{"formula": "ordered Cd0.75Hg0.25S", "sg": "Pmm2", "xc": "DFT-PBEsol", "theoretical band gap E_g [eV]": 0.58}
{"formula": "CoZr3Hf3As2", "sg": "P-62m", "xc": "DFT-r2SCAN", "hafnium 5d density of states at the Fermi energy per eV per hafnium atom": 0.72, "zirconium 4d density of states at the Fermi energy per eV per zirconium atom": 0.80, "cobalt 3d density of states at the Fermi energy per eV per cobalt atom": 0.72, "arsenic 4s density of states at the Fermi energy per eV per arsenic atom": 0.007, "arsenic 4p density of states at the Fermi energy per eV per arsenic atom": 0.052}
{"formula": "Al2Ga2Sr2TeS7", "sg": "Cm", "case": "under uniaxial strain of +1.2% in the [100] direction", "xc": "DFT-r2SCAN", "mean atomic volume [Å3/atom]": 25.1}
{"formula": "ordered In0.75Ga0.25N", "sg": "P-4m2", "xc": "r2SCAN+D3(BJ)", "theoretical band gap E_g [eV]": 0.21}
{"formula": "Zn3Hf2Sc", "sg": "P4/mmm", "xc": "DFT-r2SCAN", "rigidity modulus [GPa]": 49.5, "E-modulus [GPa]": 129, "Poisson's ratio (μ)": 0.30, "D_calc [g/cm^3]": 9.26, "K [GPa]": 109, "elastic anisotropy (universal index)": 2.4}
{"formula": "BaNiS2O8", "sg": "C2/m", "xc": "r2SCAN+U", "net magnetic moment μ [μB per atom]": 0.00}
{"formula": "V3Ca2O8", "sg": "C2/m", "xc": "DFT-HSE06", "phonon MFP at 50% of cumulative κ_L at 300 K from the HSE06 Boltzmann transport equation [nm]": 26.7, "proportion of heat-carrying phonon scattering due to 4-phonon interactions at 300 K (Peierls-Boltzmann equation, HSE06 hybrid functional) [%]": 5.6}
{"formula": "Al3PdCa2", "sg": "R-3m", "case": "neutral Al antisite on the Ca site, 24-atom host supercell", "xc": "DFT-HSE06", "D(E) averaged from about 0.4 eV below to about 0.4 eV above E_F [states/eV per atom]": 0.381}
{"formula": "FeSrSbO5", "sg": "C2/c", "xc": "r2SCAN+U", "remark": "without LO-TO splitting", "highest Γ-point phonon frequency [cm-1]": 813}
{"formula": "NiHfSb", "sg": "P-6m2", "xc": "DFT-r2SCAN", "unscreened Drude ħω_p [eV]": 4.26, "minimum unscreened plasma energy over polarizations [eV]": 3.99, "lowest bulk plasmon energy [eV]": 17.55, "solar absorptance α_s (opaque) [%]": 52, "fraction of daylight transmitted by a 10-nm-thick film [%]": 25, "hyperbolic window width [eV]": 0.00}
{"formula": "GaHf4P", "sg": "I422", "xc": "DFT-r2SCAN", "reflectance at 450 nm [%]": 46, "reflectance at 550 nm [%]": 46, "reflectance at 633 nm [%]": 48, "reflectance at 650 nm [%]": 49}
{"formula": "KAgSe", "sg": "P4/nmm", "case": "holes", "xc": "r2SCAN + SOC", "remark": "The undoped crystal's own electrons and holes change the coefficient by 10 μV/K or more up to 10¹⁸ per cm³ at 900 K, and the second set's often at heavier doping and lower temperature too. Those values hang on the gap, and on giving electrons and holes the same relaxation time. r2SCAN usually makes a gap too narrow. HSE06 gives these bands a gap of 1.34 eV", "absolute Seebeck coefficient S(T = 300 K) at doping level N = 1e+18 cm⁻³ [uV/K]": 546, "absolute Seebeck coefficient S(T = 300 K) at doping level N = 1e+19 cm⁻³ [uV/K]": 349, "absolute Seebeck coefficient S(T = 300 K) at doping level N = 1e+20 cm⁻³ [uV/K]": 167, "absolute Seebeck coefficient S(T = 300 K) at doping level N = 1e+21 cm⁻³ [uV/K]": 66}